Calculated properties

Formula, Symmetry, System, Functional, Remark, Result, measured
K₂Ce₂VS₆, C2/m, -, r2SCAN+rVV10 shifted to the HSE06 gap, -, calculated absorption onset energy minus bandgap 0.04 eV; direct contribution to the absorption coefficient at 589 nm 9.5 per μm; ideal PCE at 0.5 μm absorber thickness (direct transitions only) 2.0 %, -
hexagonal zinc sulfide (101̄0) [4H polytype] covered by bismuth oxyselenide (101), -, -, r2SCAN+rVV10, -, work of separation 0.644 J/m^2; shortest nearest-neighbour distance across the interface 2.02 Å; interface dipole -1.83 eV, -
La₃Ni₂N₃, I4/mmm, -, r²SCAN, -, density 7.09 g/cm3; E_compound − E_competing phases 52 meV/atom; E_coh per atom 5.55 eV/atom; total density of states (TDOS) at EF 0.39 per eV per atom, -
Na₆Au₂O, Fm3̄m, -, r²SCAN, -, wavelength at the reflectance minimum 570 nm; R_min at the reflectivity dip 13 %, -
Li2SnF6, P42/mnm, -, r2SCAN + SOC, -, spin splitting of the valence band 0.00 meV; α (VB spin splitting) 0.00 eV Å; magnitude of the conduction-band spin splitting 0.00 meV; k-linear conduction-band spin-splitting coefficient 0.00 eV Å, -
SrMg₃(CO₃)₄, R32, -, r²SCAN, -, 298 K rms displacement ⟨u_c²⟩^(1/2) of oxygen atoms 0.113 Å; root-mean-square displacement of oxygen perpendicular to the c axis at 298 K 0.093 Å, -
"Al₀.₃₁₂₅Ga₀.₆₈₇₅As₀.₁₂₅Sb₀.₈₇₅–Ga₀.₃₁₂₅In₀.₆₈₇₅As heterointerface, strained to Al₀.₀₆₂₅Ga₀.₉₃₇₅Sb (001)", -, -, HSE06 + SOC, -, electron barrier from Al0.3125Ga0.6875As0.125Sb0.875 into Ga0.3125In0.6875As -1.002 eV; hole barrier from Al0.3125Ga0.6875As0.125Sb0.875 into Ga0.3125In0.6875As 0.295 eV; calculated band gap Eg of Al₀.₃₁₂₅Ga₀.₆₈₇₅As₀.₁₂₅Sb₀.₈₇₅ 0.863 eV; calculated band gap Eg of Ga0.3125In0.6875As 0.155 eV, -
LaMg₂N₂, P3̄m1, -, r²SCAN, -, interband imaginary permittivity ε″ at 3 eV 3.6; interband imaginary permittivity ε″ at 5 eV 5.9, -
LaTaO4, C2/c, -, HSE, -, calculated minimum direct band gap 5.81 eV, -
TiRuP, P6̄2m, -, r²SCAN, -, unscreened free-electron (Drude) plasma energy 2.67 eV; smallest eigenvalue of the unscreened plasma frequency tensor 1.93 eV; energy of the lowest plasmon mode 22.39 eV; absorptance averaged over the solar spectrum in the opaque limit 45 %; T_vis of a 10 nm film 16 %; hyperbolic bandwidth 0.00 eV, -
SnO (tin(II) oxide), Pca2₁, -, r2SCAN+rVV10 shifted to the HSE06 gap, -, RI (long-wavelength limit) 2.45; ε∞ 6.01; index of refraction n for 589 nm light 2.67; double refraction at long wavelengths 0.064; birefringence (λ = 589 nm) 0.085; direct absorption onset at α = 1 μm⁻¹ 2.77 eV, SnO (P4/nmm): refractive index 2.78 (at 589 nm)
KPt₅Ge₂, Immm, -, r²SCAN, -, Drude plasma energy ħΩ_p 4.36 eV; square root of the mean-square Fermi velocity 5.72 ×10⁵ m/s; resistivity–mean free path product (ρλ) 16.9 ×10⁻¹⁶ Ω m²; smallest principal plasma frequency 3.45 eV; maximum plasma frequency 5.36 eV; product of resistivity and electron mean free path along the most favourable axis 11.8 ×10⁻¹⁶ Ω m², -
Sc₆Pd₅Zn, Cmmm, -, r²SCAN, -, intensity reflection coefficient at 450 nm 23 %; intensity reflection coefficient at 550 nm 41 %; intensity reflection coefficient at 633 nm 56 %; intensity reflection coefficient at 650 nm 59 %, -
KGaSnS₄, P1̄, 119Sn Mössbauer parameters, r2SCAN+rVV10, -, site-averaged isomer shift δIS (CaSnO₃ or SnO₂ reference) 1.36 mm/s, -
In2GaAsSb2, P-4m2, at 2 GPa, r²SCAN, -, (V − V0)/V0 -3.659 %, -
Nb₂₈.₅₇O₇₁.₄₃ glass (at.%), -, "interstitial Li (Liᵢ), site average", HSE, this method failed its lab check; a learned potential made the glass; the carrier often lies away from the defect, (+1/0) donor level above the valence band 3.89 eV; (+1/0) donor level below the conduction band 0.42 eV, -